First-principles data

BaTaO3 in Pm-3m, cubic / r2SCAN (remark: the crystal is unstable) / energy given off on taking up solid Cu: 0.77 eV per Cu atom